DFT-r2SCAN predicts that a Ba–Sc defect pair (BaHf–ScHf) in monoclinic HfO<sub>2</sub> (remark: the host may rearrange around Ba_Hf–Sc_Hf(-1)) has a metastable (2-/-) charge transition level above the VBM of 1.19 eV. HSE06 + spin-orbit coupling gives electrons in Ag2S3 (Fdd2) a highest power factor normalised by the relaxation time at 300 K of 11 ×10¹⁰ W/(m K² s), a highest power factor normalised by the relaxation time at 600 K of 29 ×10¹⁰ W/(m K² s) and a highest power factor normalised by the relaxation time at 900 K of 43 ×10¹⁰ W/(m K² s). r2SCAN+D3(BJ)+SOC gives a neutral Ir vacancy (VIr) in YIrInGa<sub>4</sub> (P4/mmm, tetragonal) (28-atom cell) a near-Fermi-level density of states (DOS, window half-width ≈ 0.4 eV) of 0.314 states/eV per atom. r2SCAN with HSE06 band edges gives an In vacancy (Vac<sub>In</sub>) in InVO<sub>4</sub> (Cmcm, orthorhombic) a PL FWHM (300 K, electron capture, initial charge -2) of 0.78 eV.